| compound | symmetry | method | result |
|---|---|---|---|
| Co3Nb4 | P6/mmm | PET-OMat-S (machine-learned potential) | cell volume V (7 atoms) 103.4 Å³ |
| O4SiTi | I-4 | r2SCAN | cell volume V 246.3 Å³; number of atoms in the cell 12 |
| SSeZr | P3m1 | r²SCAN+D3(BJ) | cell volume V 72.30 Å³; number of formula units Z 1 |
| KCl3 | P4/mmm | r²SCAN+rVV10 | cell volume V (4 atoms) 123.0 Å³ |